Calculated properties

| Compound | Space group | Method | Result |
|---|---|---|---|
| SnBi2 | C2/m, #12 | r2SCAN+rVV10 | electrons per atom (filled shells, Bi 6p) 3.1; band centre from the Fermi level (filled shells, Bi 6p) -2.73 eV |
| Mn2Fe5Al | I4/mmm, #139 | DFT-r2SCAN | absorption of a small sphere in water (400 to 700 nm) 13 μm²/μm³; absorption of a small sphere in water (700 to 1350 nm) 3.5 μm²/μm³ |